MgZnScAlSe5 (R3m) / optB86b-vdW / unit cell volume (hexagonal axes, Z = 3): 657.2 Å³
Ir3PaB2 (P6/mmm, hexagonal) / r2SCAN / unit cell volume (Z = 1): 81.42 Å³ / volume per atom: 13.57 Å³
CrCuO4 (Imma, orthorhombic) / r2SCAN+U+rVV10 / unit cell volume (Z = 4): 279.4 Å³
TiTaSi4 (F222) / PBE / unit cell volume: 346.2 Å³ / number of formula units Z: 4 / volume per atom: 14.42 Å³